Simulation summary

With PBEsol+DMFT, we obtain for the (100) surface plane of SrMnGe (P4/nmm, tetragonal) (d_slab = 6.0 Å) a largest screened d-shell local moment in the paramagnetic phase of 2.686 μ_B and a maximum equal-time d-shell moment of 3.049 μ_B.